Simulation summary

formula  space group  case  lab value  functional  result
WI$_2$F$_6$  Fmmm  -  -  r2SCAN, for the best-conducting or the mean polarisation  threshold energy for interband transitions to give ε″ = 1 (most conductive or averaged polarisation) 5.96 eV; first plasmon energy E$_p$ (best-conducting or mean polarisation) 4.19 eV
PbBaBr$_3$Cl  Pmc2$_1$  -  -  r²SCAN  magnetization M 0.00 μB/atom
ScTl$_5$O$_4$  C2/m  -  -  r2SCAN+rVV10  calculated minimum direct band gap 1.47 eV
NiMg$_2$N$_2$  I4/mmm  -  -  GGA-PBE  max. atomic moment 0.88 μB; saturation magnetization 0.00 T; magnitude of the spin polarization at the Fermi level 0.0 %; ferromagnetic stabilization energy relative to the lowest competing magnetic order -94 meV per magnetic atom
In$_2$PdMg$_3$Ho$_3$H  Amm2  -  -  r²SCAN  crystal density 7.03 g/cc; DOS(E$_F$) 0.399 per eV per atom
MgO  Fm-3m  -  band gap 7.77 eV (rocksalt, 300 K), density 3.581 g/cm³  HSE  calculated minimum direct band gap 6.56 eV; crystal density 3.61 g/cc; signed distance to the hull of all other phases (positive above) -1505 meV atom⁻¹
fluorite calcium fluoride  -  at p = 4 GPa  CaF2 (CaF2 type, Fm-3m) at ambient pressure: density 3.18 g/cm³; CaF2 (Fm-3m) at ambient pressure: a = 5.464 Å (298 K)  GGA-PBEsol  cell length a 5.350 Å; crystal density 3.387 g/cc; mean nearest-neighbour (NN) spacing 2.317 Å; shortest Ca nearest-neighbour distance 2.317 Å; maximum distance from Ca to its first-shell neighbors 2.317 Å; ΔV/V$_0$ -4.114 %
ZnAu$_5$Cs$_3$  P4/mmm  spin polarization neglected  -  GGA-PBE  calculated band gap 0.00 eV
CuI  P4/nmm  temperature: 300, bands: hse06, doping: 19  -  Boltzmann transport at a constant relaxation time (r2SCAN's bands fitted to HSE06's, with spin-orbit coupling)  S (n$_e$ = 10¹⁹ cm⁻³, T = 300 K, constant τ) -129 μV K⁻¹; electron conductivity effective mass at 300 K and a carrier concentration of 10¹⁹ cm⁻³ 0.24 mₑ; N$_v$*K* (n-type, 10¹⁹ cm⁻³, 300 K) 0.9; maximum n-type power factor at 300 K (τ = 10 fs) 1.9 μW/(cm K²); best-axis power factor S²σ at optimal electron doping at 300 K for a relaxation time of 10 fs 2.0 μW/(cm K²); thermoelectric power factor (PF) anisotropy ratio, best/worst axis, with electron doping optimized for the best axis (T = 300 K) 1.2
cubic SrF2  Fm-3m  -1.6% biaxial strain in the (001) plane  -  HSE06@PBE  calculated minimum direct energy gap 9.243 eV
Gd8C3S6  P-31m  -  -  GGA-PBE  magnetization M 1.65 μB/atom
NbTc2Sb  Fm-3m  -  -  phonons alone in r2SCAN, at 300 K  electron MFP at 300 K 16.8 nm
B2 ZnPd  -  spin polarization neglected  -  r²SCAN  E$_f$ -0.58 eV atom⁻¹
Sn$_3$Pt$_2$PdLa$_3$  P$\bar{6}$2m  -  -  r²SCAN  crystal density 9.77 g/cc; energy of cohesion 5.22 eV atom⁻¹; DOS(E$_F$) 0.337 per eV per atom
BAlN$_2$  R$\bar{3}$m  -  -  GGA-PBEsol  lowest zone-center optical phonon frequency (negative if imaginary) -465.3 cm^-1
MoNbTa  P3m1  -  -  PET-OMat-S (machine-learned potential)  lowest zone-center optical phonon frequency (negative if imaginary) 134.2 cm^-1